DFT results

| Compound | Symmetry | Theory | g(EF) [per eV per atom] |
|---|---|---|---|
| Al1 Ga3 Pd2 Sc2 | Cm, no. 8 | r2SCAN | 0.40 |
| Ca2Zn2Bi3 | C2/m | r2SCAN+rVV10 | 0.019 |